First-principles data

CuAu-ordered AlGaN2 (P-4m2), 1 + 1 superlattice
functional: G0W0+BSE
refractive index n at 589 nm with electron-hole interaction: 2.244